With r2SCAN, we obtain for the (010) face of GdBiO3 (Cm) (outermost layer Gd, subsurface 2 O) an E_SS − E_V (filled surface states) of 0.19 eV and a half the trace of the surface stress tensor (tensile positive) of 1.3 N/m.
With r2SCAN+U, we obtain for the (10-14) surface of NiSnF6 (R-3) (ending in half a plane of F over half a plane of F and NiSnF2) an E_SS − E_V (filled surface states) of 0.30 eV, a surface LUMO depth below the bulk conduction band minimum of 0.35 eV and a half the trace of the surface stress tensor (tensile positive) of 0.4 N/m.
With r2SCAN, we obtain for the (10-14) face of Li3SrMnN3 (R-3) (outermost layer Li (out of LiN), subsurface N (out of LiN) and Li) an E_SS − E_V (filled surface states) of 0.30 eV, a surface LUMO depth below the bulk conduction band minimum of 0.28 eV and a half the trace of the surface stress tensor (tensile positive) of 0.7 N/m.
With r2SCAN, we obtain for the (110) surface of Tb2CuGe4O12 (P-1) (ending in O over GeO, O and O) (remark: 4f levels left out) an E_SS − E_V (filled surface states) of 0.22 eV and a half the trace of the surface stress tensor (tensile positive) of 0.2 N/m.
Calculations on the (102) face of chalcopyrite CuGaS2 (I-42d) (outermost layer CuGaS2, subsurface CuGaS2) with r2SCAN yield an E_SS − E_V (filled surface states) of 0.17 eV and a half the trace of the surface stress tensor (tensile positive) of 0.3 N/m.